Simulation summary

Formula	Symmetry	System	Theory	Mean IS (vs. InSb) [mm/s]
ordered Zr0.25Ti0.75Sb0.5P0.5	P3m1	Sb-121 Mossbauer data	r2SCAN meta-GGA	0.99
CoV3Sb2(PO4)6	P1	Sb-121 Mossbauer data	r2SCAN meta-GGA	-7.10
Sr6Sb3O2	I4/mmm	Sb-121 Mossbauer data	r2SCAN+rVV10	1.19
Zr2TiNi4Sb4	Pm	Sb-121 Mossbauer data	r2SCAN meta-GGA	1.74
BaAg3Sb2	C2/m	121Sb Mössbauer spectrum	r2SCAN+rVV10	0.44
Sr3Au2Zn2Sb4	P-3m1	121Sb Mössbauer spectrum	r2SCAN+rVV10	1.34
RbCuSb2Se4·H2O	Pnma	Sb-121 Mossbauer data	r2SCAN meta-GGA	-5.95
Sr2Ni4InSb3	P-4m2	121Sb Mössbauer spectrum	r2SCAN meta-GGA	1.71
BaInSb	Cm	Sb-121 Mossbauer data	r2SCAN+rVV10	0.28
ordered Ba2.5Sr0.5Sb2	C2/m	Sb-121 Mossbauer data	r2SCAN+rVV10	1.09